First-principles data

Ba1 Ca1 Cd1 Sb2 (Cmc2_1) by r²SCAN+rVV10 => lowest optical vibration at Γ 52 cm⁻¹, highest vibration at Γ, with the longitudinal shift 219 cm⁻¹
Hf1 Si1 Ta1 (Ima2) by PBEsol => lowest optical phonon at the zone centre (negative if imaginary) 109.7 cm⁻¹, electron-phonon coupling constant λ 0.375, electrons' mean free path at 300 K 5.269 nm
In1 Na1 Se1 Te1 (I2_12_12_1) by HSEsol => calculated least direct gap 2.22 eV, calculated band gap with spin-orbit coupling 2.06 eV, density 4.32 g/cm³, energy above competing phases 18 meV/atom
MgZn2-type TmOs2 by PBE => bulk modulus 220 GPa
Fe1 Ir6 Mn3 (P4/mmm), double counting: fixed, kelvin: 600 by PBEsol+DMFT at 600 K with a fixed double counting, paramagnetic => paramagnet's gap by DMFT 0.0 eV, paramagnet's largest lasting local moment along one axis by DMFT 3.1 μB, largest instantaneous local moment along one axis by DMFT 3.37 μB
Cd1 S2 Zn1 (P-4m2), -2.4% (001) biaxial strain by RPBE => volume 23.3 Å³/atom
yttrium scandate (R3c) by HSE06 => calculated smallest direct gap 6.323 eV
inverse perovskite Sc3AlN by r²SCAN+rVV10 => energy of formation -1.23 eV/atom